{"formula": "monoclinic MgBeGeSiN4", "sg": "#7", "xc": "r2SCAN meta-GGA", "static relative permittivity": 9.2}
{"formula": "beta-Cu2HgI4", "sg": "#121", "xc": "r2SCAN and r2SCAN+rVV10", "static relative permittivity": 9.2}
{"formula": "rhombohedral ZnIn2GeO6", "sg": "#146", "xc": "r2SCAN meta-GGA", "static relative permittivity": 14.7}
{"formula": "CoGa2O4", "sg": "Imma", "xc": "B3LYP", "static relative permittivity": 11.0, "experiment": "CoGa2O4 (spinel, Fd-3m): static permittivity = 9.2 (single crystal, 0.2-9.2 GHz)"}
{"formula": "rhombohedral Ca3SiO5", "case": "uniaxial [0001] strain of -0.5%", "xc": "r2SCAN meta-GGA", "static relative permittivity": 9.5}
{"formula": "Mg2Ga2Te5", "sg": "P-3m1", "xc": "r2SCAN and r2SCAN+rVV10", "static relative permittivity": 13.6}
{"formula": "tetragonal CuGaSnSe4", "sg": "#82", "xc": "r2SCAN and r2SCAN+rVV10", "static relative permittivity": 11.7}
{"formula": "rhombohedral BeZn3S2Se2", "sg": "#160", "xc": "r2SCAN meta-GGA", "static relative permittivity": 8.6}
{"formula": "rhombohedral CsClF6", "sg": "#148", "case": "+1.6% (0001) biaxial strain, out-of-plane dimension fixed", "xc": "r2SCAN+D3(BJ)-ATM", "static relative permittivity": 8.6}
{"formula": "tetragonal KLi2SbS4", "sg": "#121", "case": "applied [110]–[001] shear of +3%", "xc": "r2SCAN meta-GGA", "static relative permittivity": 7.4}
{"formula": "Ba2Bi2O2Te3", "sg": "C2/m", "xc": "r2SCAN and r2SCAN+rVV10", "static relative permittivity": 36.8}
{"formula": "Ba2ZnTeO6", "sg": "Fm-3m", "xc": "r2SCAN meta-GGA", "static relative permittivity": 18.3}
{"formula": "monoclinic Ag2ZnSiS2Te2", "sg": "#5", "xc": "GGA-PBEsol", "remark": "doubtful", "static relative permittivity": 12.1}
{"formula": "triclinic TaAsO4", "sg": "#2", "xc": "r2SCAN meta-GGA", "static relative permittivity": 17.4}
{"formula": "monoclinic AlCl3", "sg": "#12", "xc": "r2SCAN and r2SCAN+rVV10", "static relative permittivity": 5.4}
{"formula": "CoAuF6", "sg": "P-1", "xc": "r2SCAN+U+rVV10 and HSE06", "static relative permittivity": 6.2}
{"formula": "monoclinic Cs2RbHf3Ge3SbO16", "sg": "#9", "xc": "r2SCANh", "static relative permittivity": 8.2}
{"formula": "manganotantalite (MnTa2O6)", "xc": "r2SCAN+U and HSE06", "static relative permittivity": 18.7, "experiment": "static permittivity = 20.3 (ceramic, microwave frequency)"}
{"formula": "monoclinic ZrMo2O8", "sg": "#15", "case": "uniaxial [100] strain of +2%", "xc": "r2SCAN meta-GGA", "static relative permittivity": 14.1}
{"formula": "orthorhombic KCaBr3", "sg": "#62", "xc": "r2SCAN and r2SCAN+rVV10", "static relative permittivity": 6.5}
{"formula": "tetragonal KHCl2", "sg": "#140", "xc": "r2SCAN meta-GGA", "static relative permittivity": 8.4}
{"formula": "Ac3LuO4Se2", "sg": "Cm", "xc": "r2SCAN meta-GGA", "static relative permittivity": 15.4}
{"formula": "orthorhombic HgZn3Te4", "sg": "#31", "xc": "r2SCAN and r2SCAN+rVV10", "static relative permittivity": 11.9}
{"formula": "scheelite-type PbWO4", "sg": "#88", "xc": "r2SCAN meta-GGA", "static relative permittivity": 24.0, "experiment": "static permittivity = 21.4 (ceramic, microwave frequency)"}